r²SCAN run on MnZrAs (#62) finished: unit cell volume = 198.7 Å³, number of atoms in the cell = 12
HSE run on InNaSe2 (#164) finished: unit cell volume = 96.85 Å³, number of atoms in the cell = 4
r²SCAN+rVV10 run on InNa3Br6 (#163) finished: volume of the conventional unit cell (Z = 2) = 586.8 Å³, volume per atom = 29.34 Å³
GGA-PBEsol run on Mo3W2 (#12) finished: volume of the unit cell = 154.6 Å³, number of formula units Z = 2
r²SCAN run on AgKPO4 (#15) finished: volume of the conventional unit cell (Z = 4) = 399.8 Å³
r²SCAN run on Ag4CaSb2 (#166) finished: unit-cell volume (hexagonal axes) = 468.7 Å³, number of atoms in the cell = 21
GGA-PBEsol run on ordered Sn0.5Ge0.5 (#216) finished: conventional cell volume = 230.4 Å³, number of atoms in the cell = 8, volume per atom = 28.80 Å³
HSE run on GaAl3N4 (Pm) finished: volume of the conventional unit cell = 85.04 Å³, number of formula units Z = 1
revTPSS run on Ag (Fm-3m) finished: volume of the conventional unit cell = 66.48 Å³, number of atoms in the cell = 4
r²SCAN run on HfFe3B2 (P6/mmm) finished: unit cell volume = 63.36 Å³, number of atoms in the cell = 6
HSE run on GaTl2La3 (#164) finished: unit cell volume = 179.9 Å³, number of atoms in the cell = 6
rev-vdW-DF2 run on Zr2Si4C5Ge (#156) finished: unit cell volume = 158.3 Å³, number of atoms in the cell = 12, volume per atom = 13.19 Å³
GGA-PBEsol run on CsCl-type PdMg finished: unit-cell volume (Z = 1) = 31.10 Å³, volume per atom = 15.55 Å³
r²SCAN run on orthorhombic perovskite sodium metatantalate (#62) finished: unit cell volume = 234.0 Å³, number of atoms in the cell = 20, volume per atom = 11.70 Å³
DFT-LDA run on Hg3MgS4 (#215) finished: unit-cell volume = 193.1 Å³, number of formula units Z = 1
AM05 run on ordered Mg0.5Zn0.5O (#156) finished: volume of the conventional unit cell (12 atoms) = 144.5 Å³
PBE+D3(BJ) run on SnZrS2Se2 (#10) finished: unit-cell volume = 141.2 Å³, number of atoms in the cell = 6, volume per atom = 23.54 Å³
HSE run on Mg4Sc6HfZr (I4/mmm) finished: cell volume (24 atoms) = 567.8 Å³, volume per atom = 23.66 Å³
DFT-LDA run on NbMo2Sb (#131) finished: cell volume = 131.8 Å³, number of formula units Z = 2
r²SCAN run on Sn2Pb2CdTe5 (#44) finished: unit cell volume = 650.2 Å³, number of formula units Z = 2
r²SCAN+rVV10 run on SrB2O5H2 (#14) finished: unit-cell volume = 349.2 Å³, number of formula units Z = 4
DFT-LDA run on half-Heusler TiNiGe (F-43m) finished: volume of the conventional unit cell (Z = 4) = 169.9 Å³
r²SCAN run on CoWSi (#62) finished: unit cell volume (12 atoms) = 148.3 Å³
r²SCAN run on PdNiY2 (#31) finished: conventional cell volume (Z = 2) = 169.8 Å³
GGA-PBEsol run on V2CuGa (Pmmm) finished: cell volume V (Z = 1) = 51.02 Å³, volume per atom = 12.75 Å³
rVV10 run on Mo2W2SeS7 (#1) finished: unit cell volume = 226.9 Å³, number of atoms in the cell = 12
r²SCAN run on HfGa2F6 (#136) finished: volume of the conventional unit cell (Z = 2) = 342.7 Å³, volume per atom = 19.04 Å³
r²SCAN+rVV10 run on CuSrAsF7 (#2) finished: conventional cell volume = 280.0 Å³, number of atoms in the cell = 20
GGA-PBEsol run on SnHfS4 (#115) finished: cell volume V = 126.3 Å³, number of atoms in the cell = 6, volume per atom = 21.05 Å³
PET-OMAD-S (machine-learned potential) run on Be4CdS3Te2 (#44) finished: unit-cell volume = 380.8 Å³, number of atoms in the cell = 20, volume per atom = 19.04 Å³
SevenNet-l3i5 (machine-learned potential) run on NiFeMg6O8 (#225) (remark: not the ground state) finished: volume of the conventional unit cell = 621.3 Å³, number of atoms in the cell = 64
GGA-PBEsol run on Zr2MgO5 (#63) finished: volume of the conventional unit cell = 428.0 Å³, number of formula units Z = 4